Computed values

r²SCAN run on AgBi2F8 (C2/m) finished: nearest neighbours (Ag–F) = 2.12 Å, nearest neighbours (Bi–F) = 2.18 Å
r²SCAN run on Co2 Ti1 Y2 (Immm) finished: formation energy = -0.08 eV per atom
HSE run on amorphous Al–N–O (42.9 at.% Al, 14.3 at.% N and 42.9 at.% O), interstitial H, site-to-site average (remark: this method failed its lab check in oxides; a learned potential made the glass) finished: transition level above valence band (+1/-1) = 3.19 eV, transition level below conduction band (+1/-1) = 1.38 eV
r²SCAN run on Ag1 Se2 (Pnnm) finished: highest phonon frequency = 288 cm-1, mean phonon frequency = 116 cm-1, Debye temperature of the mean phonon frequency = 223 K, widest phonon gap = 123 cm-1, zero point energy = 21.6 meV/atom, isochoric specific heat at 298 K = 0.272 J/(g K)
r²SCAN run on TlBiP2S6 (P21), at 300 K finished: frequency below which heat is carried (50%) = 18 cm-1, frequency below which heat is carried (90%) = 55 cm-1
r²SCAN run on Au1 F6 H1 K2 (P-1) finished: field gradient Vzz (K) = 1.31 ×10²¹ V/m², field gradient's asymmetry (K) = 0.75, quadrupole coupling size (K) = 1.92 MHz, highest NQR line (K) = 1.04 MHz, field gradient's asymmetry (H) = 0.07
r2SCAN+SOC run on Ge2 N3 Na1 (Cmc21), p-type transport finished: Seebeck coefficient at 900 K (doping 1e+18 per cm³) = 849 μV/K, Seebeck coefficient at 900 K (doping 1e+19 per cm³) = 650 μV/K, Seebeck coefficient at 900 K (doping 1e+20 per cm³) = 452 μV/K, Seebeck coefficient at 900 K (doping 1e+21 per cm³) = 254 μV/K
r2SCAN+SOC run on Ca2 N1 O3 P1 (Pnma), conduction electrons finished: highest power factor over relaxation time (with a coefficient of at least 100 microvolt per K, 300 K) = 3.2 ×10¹⁰ W/(m K² s)
r²SCAN run on Ta6GaAl (R-3) finished: volume = 17.3 Å³ per atom
r²SCAN run on elpasolite Rb2KGaF6 (Fm-3m) finished: bulk over shear modulus = 2.27, longitudinal sound speed = 4.23 km/s, transverse sound speed = 2.23 km/s, mean sound speed = 2.49 km/s, Debye temperature = 289 K, minimum lattice thermal conductivity = 0.73 W/(m K)
GGA-PBEsol run on As1 Co2 Si1 Y1 (I4mm), with the lattice vectors of YCo2SiP finished: lowest optical phonon at the zone centre (negative if imaginary) = 186.3 cm⁻¹
optB86b-vdW run on CaSc2In3 (P4/mmm) finished: density of states within about 0.2 eV of the Fermi level = 0.775 states/eV per atom
r²SCAN run on Cr1 Hf1 K1 S4 (Pm) finished: energy above hull = 0.0 meV/atom, cohesive energy = 4.77 eV/atom, density = 3.90 g/cm³, formation energy with spin-orbit coupling = -1.550 eV/atom
r2SCAN+D3(BJ) run on TaPtSe4 (P2/m) (remark: doubtful: the cell's symmetry or starting geometry may have kept it from a lower structure) finished: density of states within about 0.4 eV of the Fermi level = 0.474 states/eV per atom, energy relative to the P-3m1 order with 0% unlike pairs = 89.35 meV/atom
r2SCAN with HSE06 band edges run on alpha-calcium pentafluoroaluminate, substitutional La on the Ca site (remark: further charges may be stable) finished: zero phonon line (hole capture at charge -1) = 8.29 eV, relaxation energy (hole capture at charge -1) = 1.95 eV, emission peak if radiative (hole capture at charge -1) = 6.34 eV, emission width at 300 K (hole capture at charge -1) = 0.85 eV
r2SCAN with HSE06 band edges run on strontium gallium tantalate (Sr2GaTaO6) (I4/m), substitutional F on the O site, 8h position, fractional coordinates 0.22, 0.28, 0 (remark: further charges may be stable) finished: zero phonon line (hole capture at charge 0) = 4.66 eV, relaxation energy (hole capture at charge 0) = 1.10 eV, mean phonon energy (hole capture at charge 0) = 80 meV, lower bound on the Huang Rhys factor (hole capture at charge 0) = 13.7, classical barrier to nonradiative capture (hole capture at charge 0) = 2.88 eV, emission peak if radiative (hole capture at charge 0) = 3.56 eV
r²SCAN run on O4 Ra1 W1 (I41/a) finished: electrons per atom (filled shells, W 5d) = 3.2, band centre from the valence band top (filled shells, W 5d) = -3.10 eV, electrons per atom (filled shells, O 2p) = 4.9, band centre from the valence band top (filled shells, O 2p) = -1.59 eV
r²SCAN run on Al1 La1 Pt1 (Pnma), substitutional Ir on the Pt site, 1-in-8 replacement finished: lattice constant a = 7.236 Å, lattice constant b = 4.548 Å, lattice constant c = 7.905 Å, mean distance from the doped site to its 9 nearest neighbours = 2.906 Å, change in volume per atom = -0.422 %
r2SCAN+rVV10 run on NiSb2(110) [Pnnm] deposited on InGaN2(010) [Pmc21] [wurtzite (10-10)] (remark: this method failed a lab check: work of separation) finished: work of separation = 1.69 J/m²
r2SCAN+SOC run on Fe1 Pd1 Sb2 Zr2 (I-42d) (remark: The undoped crystal's own electrons and holes change the coefficient by 10 μV/K or more up to 10¹⁸ per cm³ at 600 K and up to 10¹⁹ at 900 K, and the second set's often at heavier doping and lower temperature too. Those values, of which some even have their sign reversed, hang on the gap, and on giving electrons and holes the same relaxation time. HSE06 gives these bands a gap of 1.12 eV) finished: undoped Seebeck coefficient (a, 600 K) = -41 μV/K, undoped Seebeck coefficient (a, 900 K) = -32 μV/K, undoped Seebeck coefficient (c, 600 K) = -663 μV/K, undoped Seebeck coefficient (c, 900 K) = -458 μV/K
r2SCAN+rVV10 run on Mo1 Se2 Ta1 Te2 (P3m1), substitutional As on the Te site (site 1 of 4), 1-in-12 replacement (remark: doubtful: it includes the strain energy of another functional's geometry) finished: substitution energy = 0.79 eV
r²SCAN run on Mg3Pd7As4 (C2/m) finished: unscreened plasma energy of free electrons = 3.37 eV, least unscreened plasma energy over polarisations = 2.23 eV, lowest plasmon = 15.54 eV, plasmonic quality −ε1/ε2 at 633 nm = 0.21, sunlight absorbed by an opaque piece = 44 %, daylight through a 10 nm film = 30 %
r²SCAN run on Ag5 Mg1 Pd6 (Cmmm) finished: reflectance (450 nm) = 50 %, reflectance (550 nm) = 56 %, reflectance (633 nm) = 57 %, reflectance (650 nm) = 57 %
r2SCAN+rVV10 run on Cs2 S3 Te1 (P21/c) finished: nearest neighbours (Te–S) = 2.34 Å, nearest neighbours (Cs–S) = 3.45 Å